Crystal  Functional  Remark  Phonon contribution to the entropy at 300 K [k_B per atom]  Zero-point vibrational energy [meV per atom]
melt-quenched amorphous SiO2-K2O-P2O5-Na2O (20 mol% K2O, 10 mol% P2O5 and 3.3 mol% Na2O, balance SiO2)  r²SCAN+rVV10  a learned potential made the glass  2.27  90.6
amorphous Fe54Co23P23  DFT (r2SCAN)  a learned potential made the glass  3.37  40.7